Simulation summary

r²SCAN+rVV10 run on Ba2MgPt in P3m1 finished: unit cell volume = 162.4 Å³, number of formula units Z = 1, volume per atom = 40.60 Å³
DFT (r2SCAN) run on Ni12Er2P7 in P-6, hexagonal finished: unit cell volume (Z = 1) = 253.7 Å³
PET-OMAD-S+D3(BJ) (machine-learned potential) run on AlGaNP in P3m1, trigonal finished: unit cell volume = 58.57 Å³, number of formula units Z = 1, volume per atom = 14.64 Å³
DFT-PBEsol run on ZnHg3S2Se2 in Cmm2, orthorhombic finished: cell volume V (16 atoms) = 405.0 Å³
DFT (LDA) run on HgMnS2 in P3m1, trigonal finished: unit cell volume = 266.0 Å³, number of formula units Z = 3, volume per atom = 22.17 Å³
DFT-PBEsol run on ZnPt4MgSb in P4/mmm, tetragonal finished: volume of the conventional unit cell = 115.9 Å³, number of formula units Z = 1
DFT (r2SCAN) run on RuFe3Ca2Si2P2 in C2, monoclinic finished: conventional cell volume (20 atoms) = 301.0 Å³
SevenNet-0 (machine-learned potential) run on Hf5Cr in Cmmm (remark: doubtful: it relaxed to a cell whose proportions differ from the given one's by over 8%) finished: cell volume = 245.7 Å³, number of atoms in the cell = 12
DFT (r2SCAN) run on Au5Cr in P4/mmm, tetragonal (remark: not the ground state) finished: volume of the unit cell = 103.6 Å³, number of formula units Z = 1
r²SCAN+rVV10 run on Sc2CF2 in P6_3mc, hexagonal finished: cell volume V = 126.1 Å³, number of atoms in the cell = 10
SCAN+rVV10 run on CoPdSi4 in R-3m finished: conventional cell volume (hexagonal axes, Z = 3) = 249.0 Å³
rev-vdW-DF2 run on Ta2ZnBr6 in C2/m finished: cell volume = 436.7 Å³, number of atoms in the cell = 18
DFT-PBEsol run on Al3Co2Ir in Cmmm, orthorhombic finished: volume of the conventional unit cell = 144.6 Å³, number of formula units Z = 2
PET-MAD-S 1.6 (machine-learned potential) run on γ-cuprous bromide finished: unit cell volume (8 atoms) = 180.1 Å³, volume per atom = 22.51 Å³
DFT-PBE run on Zn2SeO in Cmmm, orthorhombic finished: unit cell volume (Z = 4) = 290.3 Å³
DFT-PBEsol run on PtPd3S4 in Fmmm, orthorhombic finished: volume of the conventional unit cell = 587.5 Å³, number of formula units Z = 4